First-principles data

Compound  Symmetry  experimental value  Method  Result
Fe3Al  Immm  Fe3Al (Fm-3m): density 6.72 g/cm³  r2SCAN  energy above hull 19 meV/atom; cohesive energy 4.57 eV/atom; states at Fermi level 0.43 per eV per atom; unenhanced Sommerfeld coefficient 4.04 mJ/(mol K²); density 6.62 g/cm³
Zr3Pd3Al2  P63/mcm  -  r2SCAN  energy above hull 30 meV/atom; cohesive energy 5.31 eV/atom; states at Fermi level 0.69 per eV per atom; unenhanced Sommerfeld coefficient 12.96 mJ/(mol K²); density 7.51 g/cm³
Sc2Hf3Si4  P21/c  -  r2SCAN  energy above hull 16 meV/atom; cohesive energy 5.93 eV/atom; states at Fermi level 0.59 per eV per atom; unenhanced Sommerfeld coefficient 12.60 mJ/(mol K²); density 7.43 g/cm³; formation energy with spin-orbit coupling -0.841 eV/atom
Mg2CrRh5B2  P4/mbm  -  r2SCAN  energy above hull 0.0 meV/atom; cohesive energy 5.16 eV/atom; states at Fermi level 0.27 per eV per atom; unenhanced Sommerfeld coefficient 6.3 mJ/(mol K²); density 8.26 g/cm³